Calculated properties

| formula | functional | remark | result |
|---|---|---|---|
| non-crystalline Ge–Se–S (32 at.% Ge, 44 at.% Se and 24 at.% S) | r2SCAN+rVV10 | a learned potential made the glass | average Born dynamical charge of germanium 2.40 e; average Born dynamical charge of sulfur -1.35 e; average Born dynamical charge of selenium -1.01 e |
| non-crystalline Ge–As–Se (28 at.% Ge, 21 at.% As and 51 at.% Se) | r2SCAN+rVV10 | a learned potential made the glass | average Born dynamical charge of arsenic 0.55 e; average Born dynamical charge of germanium 2.23 e; average Born dynamical charge of selenium -1.45 e |